First-principles data

* PtSiS [R3m], temperature: 300: Boltzmann equation in r2SCAN+D4 average lattice thermal conductivity at 300 K (r2SCAN+rVV10) 59.0 W m⁻¹ K⁻¹, lattice thermal conductivity along the least conductive direction at 300 K (BTE, r2SCAN) 44.77 W m⁻¹ K⁻¹, anisotropy factor κ_lat(max)/κ_lat(min) at T = 300 K from the BTE with the r2SCAN meta-GGA 1.48, average phonon linewidth-to-frequency ratio at 300 K from the Boltzmann transport equation with r2SCAN 0.44 %, wave-like tunneling fraction of the lattice thermal conductivity at 300 K from the Boltzmann transport equation with r2SCAN 0.14 %